We ran PBEsol+DMFT on NbAu2 (space group P6/mmm) and found that its electronic heat capacity coefficient γ is 2.400 mJ/(mol K²).
We ran PBEsol+DMFT on Co2Ir2CuRu2 (space group Pm) and found that its electronic heat capacity coefficient γ is 57.876 mJ/(mol K²).
When Ti3Pd5 (space group P4/mmm) ((001) plane strained biaxially by -1.5%) is calculated with PBEsol+DMFT, the electronic heat capacity coefficient γ is 14.448 mJ/(mol K²).
We ran PBEsol+DMFT on a (001)-oriented NiV2S4 surface (space group C2/m) (thickness t = 10.4 Å) and found that its electronic heat capacity coefficient γ is 23.310 mJ/(mol K²).
We ran PBEsol+DMFT on Ru5Ni2Si4 (space group P3m1) (using the Ru5Ni2Ge4 cell parameters) and found that its electronic heat capacity coefficient γ is 35.22 mJ/(mol K²).
When Co2NiSi2 (space group R3m) is calculated with PBEsol+DMFT, the electronic heat capacity coefficient γ is 7.285 mJ/(mol K²).
We ran PBEsol+DMFT on a sheet of Ni2AsSe2 (two layers, parallel, Se over Se) and found that its electronic heat capacity coefficient γ is 6.550 mJ/(mol K²).
When Ta4CoSi (space group I422) is calculated with PBEsol+DMFT, the electronic heat capacity coefficient γ is 15.690 mJ/(mol K²).
We ran PBEsol+DMFT on a (0001)-oriented Ni2Se3 surface (space group R-3c) (thickness t = 10.4 Å) and found that its electronic heat capacity coefficient γ is 11.965 mJ/(mol K²).
We ran PBEsol+DMFT on Cr3GaC2 (space group P63/mmc) and found that its electronic heat capacity coefficient γ is 30.288 mJ/(mol K²).
We ran PBEsol+DMFT on LiSmPd2P2 (space group P-3m1) (uniaxially strained by -2.4% along [1-100]) and found that its electronic heat capacity coefficient γ is 6.390 mJ/(mol K²).
When CoIrNiPtCu6 (space group Pm) (1 + 1 superlattice) is calculated with PBEsol+DMFT, the electronic heat capacity coefficient γ is 42.89 mJ/(mol K²).
We ran PBEsol+DMFT on Hf2ZrTa3Mn6 (space group Cmmm) and found that its electronic heat capacity coefficient γ is 34.33 mJ/(mol K²).
When Mn7Ni (space group Pmmm) (+4.5% biaxial strain in the (001) plane) is calculated with PBEsol+DMFT, the electronic heat capacity coefficient γ is 71.008 mJ/(mol K²).
When Ti2Cu3 (space group Cmcm) ([001], [100] shear strain component = +4.5%) is calculated with PBEsol+DMFT, the electronic heat capacity coefficient γ is 29.070 mJ/(mol K²).
When RuPdO2 (space group R-3m) is calculated with PBEsol+DMFT, the electronic heat capacity coefficient γ is 11.872 mJ/(mol K²).